{"compound": "InYBa2Se5", "space_group": "Cmc21", "method": "HSE06 with spin-orbit coupling where it matters, at 300 K", "HSE06 electron DOS mass [m0]": 0.27}